Simulation summary

1. NH3F [R-3m]: the Bethe-Salpeter equation for an X-ray absorption spectrum (on r²SCAN's bands) Bethe–Salpeter N 1s photoabsorption cross section at the lowest-energy peak 5.590 Mb